r²SCAN predicts that Al18 Mg3 W2 [Fd-3m, no. 227] has a states at Fermi level with spin-orbit coupling of 0.24 per eV per atom and a cohesive energy with spin-orbit coupling of 3.80 eV/atom.